With DFT (LDA), we obtain for tetragonal SnHgCuAgTe4 in #82 a cell volume (16 atoms) of 490.0 Å³ and a volume per atom of 30.62 Å³.
Calculations on BaMg4Y in P-6m2 with WC yield a cell volume of 339.1 Å³ and a number of atoms in the cell of 12.